Simulation summary

Formula & Space group & Case & Theory & Four-phonon (4ph) share of scattering among the phonons responsible for heat transport at room temperature from the Peierls–Boltzmann equation in r2SCAN [%] & κ-weighted median phonon MFP (r2SCAN, BTE, 300 K) [nm] \\
\hline
Cr$_2$UO$_6$ & No. 162 & temperature: 300, grain: 20 & DFT (r2SCAN) & 2.0 & 94.4 \\
In$_4$C$_6$Te$_5$ & No. 156 & temperature: 300 & r2SCAN+rVV10 & 3.8 & 156.2 \\